First-principles data

Q: What does r2SCAN give for monoclinic ReCd₃O₆ in P2₁/c?
A: The unit cell volume is 249.0 Å³ and the number of atoms in the cell is 20.